NdRh2P2 (P4/nmm) was studied in mBEEF (remark: doubtful: the cell isn't fully relaxed), where its unit-cell volume (Z = 2) equals 161.9 Å³.